Simulation summary

CoNiGa2 (P4/mmm) | r²SCAN+DMFT at 600 K with a fixed double counting | sensitivity of the electrical resistivity to a factor-of-ten decrease in the assumed scattering rate 77 %